Q: What does r²SCANh give for TiWO10P2 (P21)?
A: The net magnetic moment per formula unit is 0.00 μB.

Q: What does r²SCAN+rVV10 give for HfTl4Te4 (R-3)?
A: The net moment per formula unit is 0.00 μB.

Q: What does r²SCAN+D4 give for UO5Se (C2/c)?
A: The total magnetic moment is 0.00 μB/formula unit.

Q: What does GGA-PBE give for Si6O11Cl2 (Fmm2)?
A: The magnetic moment is 0.00 μB per formula unit.

Q: What does r²SCAN+U give for FeGdTeO6 (P-31c)?
A: The magnetic moment is 0.00 μB per formula unit.

Task: estimate the PBEsol+SOC result for V2S3Se (Pm).
Answer: net moment per formula unit 1.47 μB

Task: estimate the r²SCAN+rVV10 result for LaSbTe3 (Pm).
Answer: net magnetic moment 0.00 μB per formula unit

Q: What does r²SCAN+rVV10 give for GeSiTe3 (P21/c)?
A: The total spin moment per formula unit is 0.00 μB.

Q: What does HISS give for GaNi2Co (P4/mmm) (remark: doubtful: the cell isn't fully relaxed)?
A: The magnetic moment per formula unit is 3.60 μB.

Task: estimate the PBEsol+SOC result for SnCuO3 (Pmma) (remark: another spin order may be lower).
Answer: total spin moment 0.96 μB/formula unit

Task: estimate the r2SCAN meta-GGA result for LaTeS (Cmce).
Answer: net moment 0.00 μB per formula unit

Q: What does r²SCAN+rVV10 give for HgIn6Te4 (P-1)?
A: The total spin moment is 0.00 μB/formula unit.

Task: estimate the GGA-PBEsol result for Ga3Fe2Mn (Cmmm) (remark: other calculations of this phase find no net moment).
Answer: net moment per formula unit 5.87 μB

Q: What does r²SCAN+rVV10 give for NiSb15Si16Te48 (R3) (remark: the magnetic order is undecided)?
A: The total magnetic moment is 2.04 μB per formula unit.

Task: estimate the r²SCAN+rVV10 result for Hg2Cl (I4/mmm).
Answer: net magnetic moment per formula unit 0.00 μB

Task: estimate the r²SCAN+U result for Ca2CrOsO6 (R-3).
Answer: magnetic moment 0.00 μB per formula unit